Computed values

- SrZrTeO6 (space group P312), at 3 GPa: TPSS volume 14.7 Å³ per atom
- AlGeP (space group P3m1), absolute temperature 600 K: r2SCAN cubic forces at classical thermal displacements percent of harmonic 21, four phonon percent of heat carrying phonons scattering 14, tunnelling percent of conductivity 1